Calculated properties

With r²SCAN, we obtain for tetragonal AgAu6Ge (P4/mmm) a states at the Fermi level of 0.31 per eV per atom.
Calculations on tetragonal Sr2Pd4AlSn3 (P-4m2) with r²SCAN yield a states at the Fermi level of 0.53 per eV per atom.
With r²SCAN, we obtain for cubic Mo3PdN (Pm-3m) a states at the Fermi level of 0.72 per eV per atom.
Calculations on CuCr2Se4 (Fd-3m) with r²SCAN yield a states at the Fermi level of 0.34 per eV per atom.
Calculations on hexagonal YNi4Ga (P-6m2) with r²SCAN yield a states at the Fermi level of 0.64 per eV per atom.
With r²SCAN, we obtain for Ag5Au12Al2 (Immm) a states at the Fermi level of 0.27 per eV per atom.
With r2SCAN+rVV10, we obtain for orthorhombic Ba2NiSb2 (Ibam) a states at the Fermi level of 0.85 per eV per atom.
Calculations on triclinic MnAu4Ga (P-1) with r²SCAN yield a states at the Fermi level of 0.30 per eV per atom.
Calculations on cubic TiCoCuGa (F-43m) with r²SCAN yield a states at the Fermi level of 0.39 per eV per atom.
With r²SCAN, we obtain for orthorhombic La2CoSn4 (Amm2) a states at the Fermi level of 0.40 per eV per atom.
Calculations on VRh6Ir (P4/mmm) with r²SCAN yield a states at the Fermi level of 1.02 per eV per atom.
Calculations on orthorhombic MgInGa2 (Pmmn) with r²SCAN yield a states at the Fermi level of 0.38 per eV per atom.
Calculations on tetragonal CaZn6Ga2 (P4/mmm) with r²SCAN yield a states at the Fermi level of 0.24 per eV per atom.
Calculations on cubic MnRuRhAl (F-43m) with r²SCAN yield a states at the Fermi level of 0.47 per eV per atom.
Calculations on rhombohedral SrNi4As2 (R-3m) with r²SCAN yield a states at the Fermi level of 0.59 per eV per atom.
Calculations on orthorhombic ordered BaIn0.5Al0.5 (Imm2) with r²SCAN yield a states at the Fermi level of 0.66 per eV per atom.
With r²SCAN, we obtain for Hf4BN2 (Cmcm) a states at the Fermi level of 0.28 per eV per atom.
Calculations on Y6IrSn2 (P-62m) with r²SCAN yield a states at the Fermi level of 0.76 per eV per atom.
With r²SCAN, we obtain for tetragonal ScRuIrSi2 (I-4m2) a states at the Fermi level of 0.31 per eV per atom.
Calculations on monoclinic Mg3In4Sn4 (C2/m) with r²SCAN yield a states at the Fermi level of 0.38 per eV per atom.
With r²SCAN, we obtain for monoclinic Ni3Sn5Sb (P2/m) a states at the Fermi level of 0.42 per eV per atom.
Calculations on tetragonal Sr2Pt3AlSi4 (P-4m2) with r²SCAN yield a states at the Fermi level of 0.35 per eV per atom.
With r²SCAN, we obtain for Ba3AgAu (P-1) a states at the Fermi level of 0.89 per eV per atom.
With r²SCAN, we obtain for hexagonal ScZrPd4Ga2 (P-6m2) a states at the Fermi level of 0.63 per eV per atom.
Calculations on tetragonal Sr2Pd4ZnSb3 (P-4m2) with r²SCAN yield a states at the Fermi level of 0.40 per eV per atom.
Calculations on monoclinic Sr3Pd3Al (C2/m) with r²SCAN yield a states at the Fermi level of 0.46 per eV per atom.
With r²SCAN, we obtain for cubic Ba2PdInO6 (Fm-3m) a states at the Fermi level of 0.60 per eV per atom.
With r²SCAN, we obtain for B1 ScP a states at the Fermi level of 0.10 per eV per atom.
Calculations on Ba2Mg4GaSi3 (P-4m2) with r²SCAN yield a states at the Fermi level of 0.44 per eV per atom.
Calculations on monoclinic Ba2Pt6SbP (C2/m) with r²SCAN yield a states at the Fermi level of 0.37 per eV per atom.
Calculations on orthorhombic Y4CoCu3 (Pmm2) with r²SCAN yield a states at the Fermi level of 0.68 per eV per atom.
With r2SCAN+U, we obtain for monoclinic Ag2Ni2PtO6 (C2/m) a states at the Fermi level of 0.32 per eV per atom.